At the r2SCAN level, monoclinic PdCa2Si in No. 11 shows a mean Bader basin volume (Ca) of 15.7 Å³, a mean Bader basin volume (Pd) of 33.6 Å³ and a mean Bader basin volume (Si) of 33.8 Å³.

At the r2SCAN level, hexagonal Zn3Ta2Ge in No. 194 shows a mean Bader basin volume (Ta) of 16.7 Å³, a mean Bader basin volume (Zn) of 12.7 Å³ and a mean Bader basin volume (Ge) of 16.4 Å³.

According to r2SCAN, orthorhombic Pd3Se in No. 63 has a mean Bader basin volume (Pd) of 16.6 Å³ and a mean Bader basin volume (Se) of 16.7 Å³.

At the r2SCAN level, orthorhombic AlZr3Ge5 in No. 38 shows a mean Bader basin volume (Zr) of 14.7 Å³, a mean Bader basin volume (Al) of 13.2 Å³ and a mean Bader basin volume (Ge) of 21.2 Å³.

According to r2SCAN, triclinic Al2InB28 in No. 1 has a mean Bader basin volume (In) of 14.8 Å³, a mean Bader basin volume (Al) of 4.3 Å³ and a mean Bader basin volume (B) of 8.0 Å³.

At the r²SCAN+U level, tetragonal FeRb2SbF6 in No. 139 shows a mean Bader basin volume (Rb) of 27.6 Å³, a mean Bader basin volume (Fe) of 9.5 Å³, a mean Bader basin volume (Sb) of 23.4 Å³ and a mean Bader basin volume (F) of 16.4 Å³.

According to r2SCAN, orthorhombic Ga4Ag in No. 74 has a mean Bader basin volume (Ag) of 18.6 Å³ and a mean Bader basin volume (Ga) of 17.4 Å³.

At the r2SCAN level, YTiPd6 in P4/mmm shows a mean Bader basin volume (Y) of 13.1 Å³, a mean Bader basin volume (Ti) of 9.7 Å³ and a mean Bader basin volume (Pd) of 17.4 Å³.

According to r²SCAN+rVV10, tetragonal K4PoSe in No. 123 has a mean Bader basin volume (K) of 25.5 Å³, a mean Bader basin volume (Po) of 74.7 Å³ and a mean Bader basin volume (Se) of 58.3 Å³.

At the r²SCAN+U+rVV10 level, orthorhombic CoCs3O3 in No. 63 shows a mean Bader basin volume (Cs) of 34.1 Å³, a mean Bader basin volume (Co) of 14.3 Å³ and a mean Bader basin volume (O) of 18.2 Å³.

According to r2SCAN, Cr2FeIr9 in P4/mmm has a mean Bader basin volume (Cr) of 8.7 Å³, a mean Bader basin volume (Fe) of 9.1 Å³ and a mean Bader basin volume (Ir) of 15.4 Å³.

According to r2SCAN, hexagonal Pt6ZrHf in No. 194 has a mean Bader basin volume (Hf) of 11.5 Å³, a mean Bader basin volume (Zr) of 11.4 Å³ and a mean Bader basin volume (Pt) of 17.8 Å³.